DFT results

At the r2SCAN+DMFT at 600 K with no U on the anions, paramagnetic, from the conductivity under 0.5 eV level, orthorhombic CaO₄Ti₂ in #63 shows a plasma energy from the DMFT conductivity integrated up to 0.5 eV of 2.45 eV.
According to r2SCAN+DMFT at 600 K with a fixed double counting, paramagnetic, from the conductivity under 0.5 eV, L21 Co₂MnTi (double counting: fixed, bands: r2scan, kelvin: 600, wavelength: 5000) has a plasma energy from the DMFT conductivity integrated up to 0.5 eV of 3.73 eV.